With HSE12s, we obtain for tetragonal Sc2O in No. 141 a density of states within about 0.2 eV of the Fermi level of 0.338 states/eV per atom.

Calculations on tetragonal ZnSnBi2 in No. 122 (under uniaxial strain of -1.5% in the [001] direction) with MS-PBEl yield a density of states within about 0.2 eV of the Fermi level of 0.104 states/eV per atom.

Calculations on rhombohedral HgBiAs in No. 160 with PBEsol yield a density of states within about 0.2 eV of the Fermi level of 0.291 states/eV per atom, a mean Fermi velocity of 7.737 10⁵ m/s, a shear modulus (Hill average) of 12.07 GPa, a Young's modulus (Hill average) of 31.24 GPa, an elastic constant C11 of 51.76 GPa and an elastic constant C12 of 24.65 GPa.

With LDA (VWN), we obtain for orthorhombic Ti2CuAl3 in No. 65 (fixed Ti2PtAl3 cell) a density of states within about 0.2 eV of the Fermi level of 0.571 states/eV per atom.

With LDA, we obtain for tetragonal Ir5Au in No. 123 a density of states within about 0.2 eV of the Fermi level of 0.890 states/eV per atom.

Calculations on tetragonal SrAgO2 in No. 123 (under uniaxial strain of -0.8% in the [001] direction) with HISS yield a density of states within about 0.2 eV of the Fermi level of 0.123 states/eV per atom, an energy relative to the unstrained cell of 0.461 meV/atom and a uniaxial stress, positive in tension of -1.193 GPa.

With PBEsol, we obtain for a (001) film of Sc2Zr2N3 (about 11 Å thick (on the ordered crystal's own axes), with Ti for the outermost Zr) a density of states within about 0.2 eV of the Fermi level of 0.444 states/eV per atom, a spin polarisation near the Fermi level of 13.07 % and a largest spin moment on one atom of 0.417 μB.

Calculations on tetragonal Al2PtPd in No. 123 with HSE06 yield a density of states within about 0.2 eV of the Fermi level of 0.260 states/eV per atom, a mean Fermi velocity of 11.78 10⁵ m/s, a shear modulus (Hill average) of 46.29 GPa, a Young's modulus (Hill average) of 128.0 GPa, an elastic constant C11 of 205.4 GPa and an elastic constant C12 of 172.2 GPa.

With vdW-DF2, we obtain for orthorhombic Pt5NiGe3 in No. 38 a density of states within about 0.2 eV of the Fermi level of 0.281 states/eV per atom.

Calculations on cubic S in No. 221 with HISS yield a density of states within about 0.2 eV of the Fermi level of 0.359 states/eV per atom.

Calculations on CaCoSb2 in P4/nmm (at 8 GPa) with r2SCAN yield a density of states within about 0.2 eV of the Fermi level of 0.499 states/eV per atom, a spin polarisation near the Fermi level of -2.47 %, a largest spin moment on one atom of 0.841 μB and an orbital moment of the most magnetic element of 0.041 μB.

With PBEsol, we obtain for hexagonal LaHg2 (11-20) in No. 191 (film 10.0 angstroms in thickness) a density of states within about 0.2 eV of the Fermi level of 0.921 states/eV per atom.